FeMn$_{4}$ in No. 87 / DFT (r2SCAN) (remark: not the ground state; doubtful) / conventional cell volume (10 atoms) 103.4 Å³ / volume per atom 10.34 Å³
La$_{3}$Y$_{3}$Zn$_{3}$AlGa$_{2}$ in No. 44 / hybrid DFT (HSE06) / conventional cell volume 603.9 Å³ / number of atoms in the cell 24
Ta$_{3}$Co$_{4}$Al in No. 123 / DFT (PBEsol) / conventional cell volume 104.7 Å³ / number of formula units Z 1 / volume per atom 13.08 Å³
Zr$_{2}$Sn$_{3}$S$_{7}$Se$_{3}$ in No. 8 / r2SCAN+D3(BJ) / conventional cell volume 720.7 Å³ / number of atoms in the cell 30 / volume per atom 24.02 Å³
Hg2SnGeAs4 in I-4 / r2SCAN+rVV10 / conventional cell volume 424.6 Å³ / number of formula units Z 2
Cs3Co3FeO8 in P-4 / PBE+U / conventional cell volume (15 atoms) 293.6 Å³ / volume per atom 19.57 Å³
LiLa$_{2}$N$_{4}$(N$_{3}$) in No. 2 / DFT (PBE) / conventional cell volume (Z = 1) 154.7 Å³
Cs$_{3}$CuF$_{6}$ in No. 2 / DFT (PBEsol) / conventional cell volume 200.7 Å³ / number of atoms in the cell 10 / volume per atom 20.07 Å³
IrPt$_{3}$Ag$_{4}$ in No. 187 / PET-OMat-S (machine-learned potential) / conventional cell volume (8 atoms) 130.1 Å³
NaSbTeSe in No. 10 / MACE-MPA-0+D3(BJ) (machine-learned potential) / conventional cell volume (Z = 2) 222.3 Å³
Al3GaS6 in R3 / DFT (PBEsol) / conventional cell volume (hexagonal axes) 518.9 Å³ / number of formula units Z 3
LiMnP in No. 166 / DFT (r2SCAN) / conventional cell volume (hexagonal axes) 294.8 Å³ / number of atoms in the cell 18